tetragonal Sc2MgPd4In in No. 123 / r2SCAN / reflectance (450 nm): 35 % / reflectance (550 nm): 42 % / reflectance (633 nm): 43 % / reflectance (650 nm): 47 %
CaPd6As4 in P-6m2 / r2SCAN / reflectance (450 nm): 38 % / reflectance (550 nm): 46 % / reflectance (633 nm): 55 % / reflectance (650 nm): 56 %
hexagonal Y2VRu3 in No. 194 / r2SCAN / reflectance (450 nm): 62 % / reflectance (550 nm): 60 % / reflectance (633 nm): 62 % / reflectance (650 nm): 62 %
monoclinic Ca2AuSn2 in No. 12 / r2SCAN / reflectance (450 nm): 54 % / reflectance (550 nm): 50 % / reflectance (633 nm): 50 % / reflectance (650 nm): 49 %
orthorhombic AuSn2Sb2 in No. 55 / r²SCAN+rVV10 / reflectance (450 nm): 74 % / reflectance (550 nm): 74 % / reflectance (633 nm): 73 % / reflectance (650 nm): 73 %
tetragonal Ru2PdGa3 in No. 123 / r2SCAN / reflectance (450 nm): 45 % / reflectance (550 nm): 43 % / reflectance (633 nm): 40 % / reflectance (650 nm): 39 %
orthorhombic Y3PdCu3 in No. 44 / r2SCAN / reflectance (450 nm): 43 % / reflectance (550 nm): 55 % / reflectance (633 nm): 68 % / reflectance (650 nm): 70 %
BaNiSi in Cmce / r2SCAN / reflectance (450 nm): 36 % / reflectance (550 nm): 46 % / reflectance (633 nm): 48 % / reflectance (650 nm): 48 %